Calculated properties

RbTl4Br5 (R-3m)
functional: r²SCAN+rVV10
unit-cell volume (hexagonal axes, 30 atoms): 939.3 Å³